r2SCAN+rVV10 run on CaWO4·2H2O [#15] finished: E_above_hull = 56 meV per atom, cohesion energy = 5.02 eV per atom, crystallographic density Dx = 3.87 g cm⁻³, spin-orbit-corrected formation energy per atom = -1.930 eV per atom